Calculated properties

Compound & Theory & Remark & Result \\
\hline
Ta0.5Y0.5O2 glass & r2SCAN+rVV10 & a learned potential made the glass & harmonic heat capacity (500 K) 0.400 J/(g K); harmonic heat capacity (600 K) 0.413 J/(g K) \\
Ge0.26Si0.39Te0.35 glass & r2SCAN+rVV10 & a learned potential made the glass & harmonic heat capacity (100 K) 0.195 J/(g K); harmonic heat capacity (150 K) 0.244 J/(g K); harmonic heat capacity (200 K) 0.273 J/(g K); harmonic heat capacity (250 K) 0.291 J/(g K); harmonic heat capacity (300 K) 0.303 J/(g K); harmonic heat capacity (400 K) 0.316 J/(g K) \\
non-crystalline Ti0.58Mo0.24W0.06Si0.12 & r²SCAN & a learned potential made the glass & harmonic heat capacity (500 K) 0.371 J/(g K); harmonic heat capacity (600 K) 0.374 J/(g K) \\
As0.05Se0.95 glass & r2SCAN+rVV10 & a learned potential made the glass & harmonic heat capacity (500 K) 0.311 J/(g K); harmonic heat capacity (600 K) 0.313 J/(g K) \\
Ge0.32S0.68 glass & r2SCAN+rVV10 & a learned potential made the glass & harmonic heat capacity (100 K) 0.275 J/(g K); harmonic heat capacity (150 K) 0.365 J/(g K); harmonic heat capacity (200 K) 0.425 J/(g K); harmonic heat capacity (250 K) 0.462 J/(g K); harmonic heat capacity (300 K) 0.486 J/(g K); harmonic heat capacity (400 K) 0.513 J/(g K) \\
Ge0.23Sb0.23Se0.54 glass & r2SCAN+rVV10 & a learned potential made the glass & harmonic heat capacity (500 K) 0.281 J/(g K); harmonic heat capacity (600 K) 0.282 J/(g K) \\
amorphous Hf$_{13.6}$Nb$_{11.3}$La$_{5.8}$Si$_{1.6}$O$_{67.6}$ & r2SCAN+rVV10 & a learned potential made the glass & harmonic heat capacity (100 K) 0.151 J/(g K); harmonic heat capacity (150 K) 0.222 J/(g K); harmonic heat capacity (200 K) 0.276 J/(g K); harmonic heat capacity (250 K) 0.317 J/(g K); harmonic heat capacity (300 K) 0.347 J/(g K); harmonic heat capacity (400 K) 0.386 J/(g K) \\
amorphous In49Ga19Sn18Zn14 oxide & r2SCAN+rVV10 & a learned potential made the glass & harmonic heat capacity (500 K) 0.457 J/(g K); harmonic heat capacity (600 K) 0.471 J/(g K) \\
Si0.5B0.22Zn0.18Al0.1O1.66 glass & r2SCAN+rVV10 & a learned potential made the glass; the cells have voids & harmonic heat capacity (500 K) 0.906 J/(g K); harmonic heat capacity (600 K) 0.964 J/(g K) \\
non-crystalline Co0.71Nb0.13B0.16 & r²SCAN & a learned potential made the glass & harmonic heat capacity (100 K) 0.213 J/(g K); harmonic heat capacity (150 K) 0.297 J/(g K); harmonic heat capacity (200 K) 0.345 J/(g K); harmonic heat capacity (250 K) 0.374 J/(g K); harmonic heat capacity (300 K) 0.393 J/(g K); harmonic heat capacity (400 K) 0.415 J/(g K) \\